Computed values

With PBEsol+DMFT, we obtain for CuSr2Ge2O7(100) (space group P-42_1m) (d_slab = 4.1 Å) a largest lasting moment of a d shell in the paramagnet of 0.953 μB and a largest instantaneous moment of a d shell of 0.987 μB.